Simulation summary

compound	symmetry	functional	result
Na2TaVS4	P-6, No. 174	PBEsol	unit cell volume (Z = 3) 401.2 Å³; volume per atom 16.72 Å³
Ba2Zn4Bi3P	C222, No. 21	r2SCAN	unit cell volume (20 atoms) 527.4 Å³